r2SCAN+DMFT at 600 K with a fixed double counting gives HfTi2N (space group Cmmm, no. 65) a share of the density of states projected onto magnetic ions at the poorer gap edge in dynamical mean-field theory (0 if there is no gap or a wide band sets it) of 0.00 % and an electronic heat capacity coefficient by DMFT of 3.64 mJ/(mol K²).
PBEsol+DMFT at 600 K with a fixed double counting gives Hf4TiC5 (space group R-3m, no. 166) (double counting: fixed, bands: pbesol, kelvin: 600) a share of the density of states projected onto magnetic ions at the poorer gap edge in dynamical mean-field theory (0 if there is no gap or a wide band sets it) of 0.00 % and an electronic heat capacity coefficient by DMFT of 3.4 mJ/(mol K²).